Calculated properties

crystal & symmetry & method & ρ(300 K) for 8 nm × 8 nm wire from r2SCAN [micro-ohm cm] \\
\hline
NbHf6N7 & R-3 & r²SCAN & 48.5 \\
VTi3C4 & Cmmm & r²SCAN & 28.2 \\
Hf3AsSe2 & P-62m & r²SCAN & 41.6 \\
Al3CuDy & I4mm & r²SCAN & 34.6 \\